DFT results

Within DFT-PBE, TiV (space group Cmmm) is found to have a cell volume of 60.66 Å³ and a number of atoms in the cell of 4.

Sc2Si2O7 (space group P21/m) was studied in DFT-r2SCAN, where its unit cell volume equals 246.6 Å³, its number of atoms in the cell equals 22 and its volume per atom equals 11.21 Å³.

CdTe (space group Pbca) was studied in r2SCAN+rVV10, where its cell volume (Z = 8) equals 561.6 Å³ and its volume per atom equals 35.10 Å³.

Within DFT-HSE06, Na2Cu2HfTe4 (space group C2/m) is found to have a cell volume (18 atoms) of 468.0 Å³ and a volume per atom of 26.00 Å³.

Within DFT-PBEsol, ordered In0.2Al0.8Sb (space group I-4m2) is found to have a unit cell volume (20 atoms) of 603.7 Å³.

Within MACE-MPA-0 (machine-learned potential), BaMg2Au (space group R3m) is found to have a unit cell volume (hexagonal axes, Z = 3) of 369.2 Å³.

Within DFT-PBEsol, BaSrCa2S8 (space group P2) is found to have a conventional cell volume (12 atoms) of 294.7 Å³ and a volume per atom of 24.56 Å³.

ZrTiSi2O8 (space group P1) was studied in PET-OMat-S (machine-learned potential), where its volume of the unit cell (12 atoms) equals 231.2 Å³.

Within DFT-r2SCAN, BaSr7Ti4Tc4O24 (space group Pmmm) is found to have a unit cell volume of 490.4 Å³ and a number of formula units Z of 1.

Pb2ThO4 (space group R-3m) was studied in r2SCAN+U, where its cell volume (hexagonal axes) equals 403.0 Å³ and its number of atoms in the cell equals 21.

Zr2Mn5Sn3 (space group P4mm) was studied in DFT-r2SCAN, where its volume of the unit cell equals 190.3 Å³, its number of formula units Z equals 1 and its volume per atom equals 19.03 Å³.

MgIn2GaSn2 (space group Ibam) was studied in DFT-PBEsol, where its volume of the conventional unit cell equals 592.4 Å³, its number of formula units Z equals 4 and its volume per atom equals 24.68 Å³.